| formula | space group | theory | magnetization M [μB/atom] |
|---|---|---|---|
| Sc17CO6N10 | C2/m | PBEsol | 0.0 |
| BaIr2P2 | C2/c | r²SCAN | 0.0 |